According to HSE06+D3, Hf3Se3S2Te (space group P1) has a unit cell volume (Z = 1) of 232.3 Å³.
According to rVV10, tetragonal ZnZr$_3$Hf$_2$ (space group P4/mmm) has a cell volume (6 atoms) of 131.2 Å³.
According to BEEF-vdW, tetragonal SnCd$_2$Mg (space group P4/mmm) has a unit-cell volume (Z = 1) of 96.66 Å³ and a volume per atom of 24.17 Å³.
According to r²SCAN, tetragonal Au$_2$SrSi$_2$ (space group I4/mmm) has a volume of the unit cell of 206.4 Å³, a number of atoms in the cell of 10 and a volume per atom of 20.64 Å³.